Computed values

crystal  symmetry  case  theory  result
rhombohedral ZrNF (zirconium nitride fluoride)  R-3m  -  DFT-r2SCAN  nearest neighbours (Zr–N) 2.14 Å; nearest neighbours (Zr–F) 2.41 Å
cubic Th3Sb4  I-43d  -  r²SCAN+rVV10  rms displacement along one axis at 0 K (Th) 0.031 Å; rms displacement along one axis at 0 K (Sb) 0.036 Å
orthorhombic Ag2Cu7Al3  Imm2  (010) surface, t_film = 5.5 Å  DFT-r2SCAN  surface energy 1.8 J/m²
Ho2Mn2Fe2Si2CN  C2/m  -  DFT-r2SCAN  density 7.74 g/cm³; energy above competing phases 73 meV/atom; states at Fermi level 0.35 per eV per atom
LaPt2GaAl  I-4m2  -  DFT-r2SCAN  states at the Fermi level 0.61 per eV per atom
Tl2ThTeO6  Fm-3m  -  DFT-r2SCAN  electrons per atom (filled shells, O 2p) 4.9; band centre from the valence band top (filled shells, O 2p) -2.77 eV
tetragonal VWCu2  I4/mmm  -  DFT-r2SCAN  density 11.57 g/cm³; energy above competing phases 199 meV/atom; cohesive energy 4.95 eV/atom; states at Fermi level 0.71 per eV per atom
cubic V6MnSi  Pm-3  -  r²SCAN + SOC  orbital moments (spins along a, V) -0.005 μB